First-principles data

tetragonal InSn3 (space group P-4m2, no. 115)
functional: r²SCAN+rVV10
unit cell volume (Z = 1): 109.4 Å³

tetragonal Ta2NbWCo12 (space group I4/mmm, no. 139)
functional: DFT (PBEsol)
unit cell volume (32 atoms): 368.4 Å³
volume per atom: 11.51 Å³

6H-cadmium(II) iodide (space group P3m1, no. 156)
functional: SevenNet-l3i5+D3(BJ) (machine-learned potential)
cell volume (Z = 3): 319.5 Å³

rhombohedral InGaS3 (space group R3c, no. 161)
functional: SevenNet-0 (machine-learned potential)
unit cell volume (hexagonal axes): 644.2 Å³
number of formula units Z: 6

triclinic TlPS2TeSe (space group P1, no. 1)
functional: DFT (PBEsol)
unit cell volume: 167.8 Å³
number of atoms in the cell: 6

Mo2GaC MAX phase (space group P63/mmc, no. 194)
functional: PET-MAD-S 1.6 (machine-learned potential)
unit cell volume: 106.3 Å³
number of atoms in the cell: 8
volume per atom: 13.28 Å³

rutile molybdenum dioxide (space group P42/mnm, no. 136)
functional: rev-vdW-DF2
conventional cell volume (Z = 2): 68.71 Å³

hexagonal Sc6CoSb2 (space group P-62m, no. 189)
functional: DFT (PBE)
cell volume: 197.2 Å³
number of formula units Z: 1

orthorhombic Ir2PdNi3Si3 (space group Amm2, no. 38)
functional: r2SCAN meta-GGA
unit cell volume (18 atoms): 221.2 Å³

tetragonal SnS3 (space group P4/nmm, no. 129)
functional: MS2
volume of the unit cell: 174.9 Å³
number of formula units Z: 2

tetragonal GeSiC2 (space group P-4m2, no. 115)
functional: DFT (PBEsol)
unit cell volume: 44.32 Å³
number of formula units Z: 1
volume per atom: 11.08 Å³

tetragonal RbScF2BrCl (space group I4/mmm, no. 139)
functional: DFT (PBEsol)
volume of the unit cell: 571.5 Å³
number of atoms in the cell: 24

RbAsF4 (space group C2)
functional: r2SCAN meta-GGA
unit cell volume: 223.2 Å³
number of formula units Z: 2

orthorhombic BaAuZn2Ga (space group Imm2, no. 44)
functional: DFT (PBEsol)
cell volume: 216.7 Å³
number of atoms in the cell: 10

orthorhombic Au4Zn2In (space group Cmcm, no. 63)
functional: r2SCAN meta-GGA
volume of the conventional unit cell (Z = 4): 498.7 Å³
volume per atom: 17.81 Å³

orthorhombic W3ReO12 (space group Pmm2, no. 25)
functional: DFT (PBEsol)
unit cell volume: 218.4 Å³
number of formula units Z: 1

monoclinic C13H11Br2N2Sb (space group Cm, no. 8)
functional: HSE06 hybrid DFT
unit cell volume: 865.4 Å³
number of formula units Z: 2

6H-B phase of Ba3NiSb2O9
functional: B3LYP
volume of the conventional unit cell (30 atoms): 431.7 Å³

Y6Ga6Se2S (space group C2/m)
functional: r2SCAN meta-GGA
unit-cell volume (30 atoms): 657.7 Å³

Pd2CuIn4 (space group R-3m)
functional: r2SCAN meta-GGA
cell volume (hexagonal axes): 434.3 Å³
number of formula units Z: 3

monoclinic TiW4 (space group C2/m, no. 12)
functional: PET-OMat-S (machine-learned potential)
unit-cell volume: 161.0 Å³
number of atoms in the cell: 10
volume per atom: 16.10 Å³

SnBiTe3 (space group P21/m)
functional: PET-MAD-S 1.6 (machine-learned potential)
conventional cell volume: 353.6 Å³
number of formula units Z: 2

orthorhombic copper(II) selenate (space group C2221, no. 20)
functional: r²SCAN+U
unit-cell volume: 335.8 Å³
number of formula units Z: 4

monoclinic ordered Ga0.5Al0.5P0.25Sb0.5As0.25 (space group C2, no. 5)
functional: HSE06 hybrid DFT
cell volume V (16 atoms): 401.8 Å³

cubic ordered Al0.25In0.75N (space group P-43m, no. 215)
functional: GFN1-xTB (tight binding)
unit cell volume: 127.8 Å³
number of atoms in the cell: 8
volume per atom: 15.98 Å³

rhombohedral Sc2N (space group R-3m, no. 166)
functional: r2SCAN meta-GGA
cell volume V (hexagonal axes): 289.3 Å³
number of formula units Z: 6

TlBiS2 (space group R-3m)
functional: DFT (PBEsol)
unit cell volume (hexagonal axes, 12 atoms): 313.4 Å³

rhombohedral Mg2Cd2HgTe5 (space group R3m, no. 160)
functional: r2SCAN meta-GGA
volume of the conventional unit cell (hexagonal axes): 1041 Å³
number of formula units Z: 3

O3-cobalt dioxide
functional: r2SCAN meta-GGA
unit cell volume (hexagonal axes, 9 atoms): 92.70 Å³

hexagonal LiBa2AgSb2 (space group P-6m2, no. 187)
functional: DFT (PBEsol)
cell volume: 183.0 Å³
number of formula units Z: 1

FePtPdNi (space group Pmmm)
functional: DFT-LDA
unit cell volume (4 atoms): 50.74 Å³
volume per atom: 12.69 Å³

monoclinic SrGaTaO5 (space group C2/c, no. 15)
functional: vdW-DF-cx
unit cell volume: 437.2 Å³
number of formula units Z: 4